With HSE06, we obtain for the point defect Al_Zn in LaZn3As3 in Pnma, orthorhombic (Wyckoff site 4c, atomic coordinates 0.05, 0.25, 0.77) (remark: further charges may be stable) a transition level above valence band (+1/0) of 0.44 eV and a transition level below conduction band (+1/0) of 0.00 eV. With r2SCAN, we obtain for TiNiAuAl in F-43m a states at the Fermi level per eV per atom of its element (Ti 3d) of 1.13, a states at the Fermi level per eV per atom of its element (Ni 3d) of 0.65, a states at the Fermi level per eV per atom of its element (Au 5d) of 0.15 and a states at the Fermi level per eV per atom of its element (Al 3p) of 0.29. With r2SCAN, we obtain for Pu3HfO7 in Cmcm a net spin moment (with spin-orbit coupling) of 13.56 μB per formula unit. Calculations on Ta3Mo2Ir in Cmmm, orthorhombic with r2SCAN yield a resistivity times mean free path along worst axis of 19.1 ×10⁻¹⁶ Ω m². With r2SCAN, we obtain for MgS2O7 in P-1, triclinic an energy above hull of 0.0 meV/atom, a cohesive energy of 4.54 eV/atom and a density of 2.46 g/cm³. Calculations on MgNiGeO4 in Imma, orthorhombic (temperature: 300 K) with r²SCAN+U yield a lattice thermal conductivity of 33 W/(m K), an isotopically pure lattice thermal conductivity of 34 W/(m K), a lattice thermal conductivity in 100 nm grains of 14 W/(m K), a lattice thermal diffusivity of 11 mm²/s, an isochoric heat capacity of 3.01 MJ/(m³ K) and a heat capacity weighted anharmonic linewidth percent of frequency of 0.86. Calculations on MgZnHg4S5Se in Cm, monoclinic with PET-OMAD-S (machine-learned potential) yield a bulk modulus of 58 GPa. Calculations on LaRhAl4Ge2 in P4/mmm with r2SCAN yield a field gradient Vzz (La) of 4.69 ×10²¹ V/m², a field gradient's asymmetry (La) of 0.00, a quadrupole coupling size (La) of 23.4 MHz, a highest NQR line (La) of 5.00 MHz, a field gradient Vzz (Rh) of 2.47 ×10²¹ V/m² and a field gradient's asymmetry (Rh) of 0.00.